Crystal & Symmetry & Functional & Remark & Magnetic moment [μB per formula unit] \\
\hline
L21 InCu$_{2}$Nd & - & MS-B86bl & other calculations of this phase find no net moment & 3.37 \\
K$_{2}$Ta$_{4}$V$_{2}$O$_{13}$ & C2/m & r2SCAN & - & 0.00 \\
Pd$_{2}$MnSn & P4/mmm & PBE & - & 0.00 \\
Re$_{3}$S$_{2}$I$_{3}$Br$_{2}$ & P-1 & PBE & - & 0.00 \\